Computed values

Calculations on Ca2CuSn3 [Pmm2] with DFT (r2SCAN) yield a mean ε2 over 800–2500 nm (interband only, no Drude term) of 15.
Calculations on F<sub>O</sub> in tetragonal bismuthyl chloride [P4/nmm] (growth conditions giving the lowest defect formation energy) with r²SCAN+rVV10 with HSE06 band edges yield a defect formation enthalpy with the Fermi energy at midgap of -0.74 eV.
With hybrid DFT (HSE06), we obtain for Zn6S2Te3Se [P1] (at 2 GPa) a computed direct gap E<sub>g</sub>,dir of 2.297 eV.
With DFT (r2SCAN), we obtain for B2Bi2O7Zn [Pba2, #32] an n-type DOS effective mass of 0.49 m0, an electron effective density of states (Nc) at 300 K of 8.5e+18 per cm³, an energy separation to the next conduction band of 1.12 eV, a hole effective mass of 5.4 m0, a density of states effective mass of holes of 5.6 m0 and a N<sub>v</sub> at 300 K of 3.3e+20 per cm³.
With DFT (r2SCAN), we obtain for RuTbAsO [P4/nmm] (remark: 4f moments left out) a net magnetic moment μ of 0.00 μB/atom.
Calculations on PbCdCa [P-62m] with DFT (r2SCAN) yield a ΔE<sub>f</sub> of -0.51 eV per atom.
With r²SCAN+U, we obtain for VO(SeO<sub>3</sub>) (vanadyl selenite) [P2<sub>1</sub>/c] (T/K = 300) a 50% thermal conductivity accumulation frequency of 71 cm^-1 and a 90% thermal conductivity accumulation frequency of 322 cm^-1.
Calculations on ordered ZnSe<sub>0.75</sub>S<sub>0.25</sub> (11-20) [R3m] (top layer Zn<sub>4</sub>Se<sub>3</sub>S, then Zn<sub>4</sub>Se<sub>3</sub>S) with DFT (r2SCAN) yield a specific surface energy of 0.43 J/m2.
With DFT (r2SCAN), we obtain for chalcopyrite In<sub>0.5</sub>Ga<sub>0.5</sub>P a pressure shift rate of the highest-frequency vibrational mode of 7.0 cm-1/GPa, a mode Grüneisen parameter of the highest-frequency phonon of 1.45, a minimum of −∂ln ω<sub>i</sub>/∂ln V over modes with ω<sub>i</sub> ≥ 50 cm-1 of -0.9 and a bulk modulus of elasticity of 77 GPa.
Calculations on Pd<sub>2</sub>Ca<sub>3</sub>Ge<sub>7</sub> [Cmmm] with DFT (r2SCAN) yield a small-sphere absorption in water over the 400–700 nm range of 20 μm²/μm³ and a small-sphere absorption in water over the 700–1350 nm range of 4.1 μm²/μm³.
With DFT (r2SCAN), we obtain for GaCaGe [P6<sub>3</sub>/mmc] an Im ε<sub>inter</sub> at ħω = 0.5 eV of 2.9, an Im ε<sub>inter</sub> at ħω = 0.75 eV of 2.4, an Im ε<sub>inter</sub> at ħω = 1 eV of 6.5, an Im ε<sub>inter</sub> at ħω = 1.25 eV of 23, an Im ε<sub>inter</sub> at ħω = 1.5 eV of 18 and an Im ε<sub>inter</sub> at ħω = 2 eV of 20.
Calculations on In<sub>3</sub>Y<sub>2</sub>LaTe<sub>6</sub> [C2/m] with r²SCAN+rVV10 shifted to the HSE06 gap yield a principal refractive index at 589 nm (4° from a) of 3.70, a refractive index n<sub>b</sub> at 589 nm of 3.70 and an index of refraction at 589 nm almost perpendicular to the ab-plane of 4.13.
Calculations on MgTiNi2 [P4/mmm] with DFT (r2SCAN) yield a shear modulus G of 51.7 GPa, a Young modulus of 135 GPa, a Poisson's ratio of 0.30, a D<sub>calc</sub> of 5.69 g cm⁻³, a bulk modulus B of 113 GPa and a universal elastic anisotropy index of 0.58.
Calculations on GaRuSr<sub>2</sub>N [P4/mmm] with r²SCAN+SOC yield a near-Fermi-level density of states (DOS, window half-width ≈ 0.2 eV) of 0.411 states/eV per atom.
Calculations on LiNpBr4 [Imma] with r²SCAN+rVV10 yield a m<sub>h</sub>* along c of 17 m0, a hole mass along the b-axis of 21 m0 and a hole effective mass along [100] of 34 m0.
Calculations on CaSrBa<sub>2</sub>Se<sub>4</sub> [P2/m] with r²SCAN+rVV10 yield a bulk modulus B<sub>0</sub> of 45 GPa.
With DFT (r2SCAN), we obtain for AgHfSc [Cmcm] a density of states at the Fermi energy including spin-orbit interaction of 0.81 per eV per atom.
Calculations on Co<sub>7</sub>Nb<sub>2</sub> [Fmmm] (T/K = 300) with DFT (r2SCAN) yield a force from third-order IFCs as % of that from second-order IFCs at classical thermal displacements of 14, a percent of heat-carrying phonon scattering due to four-phonon processes of 9 and an off-diagonal contribution to lattice thermal conductivity in percent of 2.
With the study of adsorption in the RPA (on RPBE's orbitals and structures), we obtain for the (001) surface of HfPd5Tl2 [I4/mmm] (sites: 2) a RPA energy of H at the top site relative to its most stable non-top site of 0.21 eV.
Calculations on V<sub>4</sub>Sr<sub>4</sub>O<sub>11</sub> [C2/c] with hybrid DFT (HSE06) yield a net magnetic moment μ of 0.00 μB/atom.
With DFT (r2SCAN), we obtain for BaY2In3 [P4/mmm] a V<sub>zz</sub>(Ba) of -8.76 ×10²¹ V/m², an asymmetry parameter η of the Ba EFG tensor of 0.00, a Ba quadrupolar coupling magnitude of 50.0 MHz, a highest NQR transition frequency for Ba of 25.0 MHz, a V<sub>zz</sub>(Y) of 2.31 ×10²¹ V/m² and an asymmetry parameter η of the Y EFG tensor of 0.00.
Calculations on SnIn<sub>2</sub>F<sub>4</sub> [I4/mmm] with rVV10 yield a computed direct gap E<sub>g</sub>,dir of 2.130 eV.
Calculations on IrFe<sub>2</sub>Si [Immm] with DFT (r2SCAN) yield an Im ε<sub>inter</sub> at ħω = 0.5 eV of 21, an Im ε<sub>inter</sub> at ħω = 0.75 eV of 17, an Im ε<sub>inter</sub> at ħω = 1 eV of 16, an Im ε<sub>inter</sub> at ħω = 1.25 eV of 22, an Im ε<sub>inter</sub> at ħω = 1.5 eV of 26 and an Im ε<sub>inter</sub> at ħω = 2 eV of 18.
Calculations on YAl<sub>3</sub> [Pm-3m] (using the Mg<sub>3</sub>Y cell parameters) with DFT (r2SCAN) yield a frequency of the lowest Γ-point optical mode (negative values denote imaginary frequencies) of 45.00 cm^-1.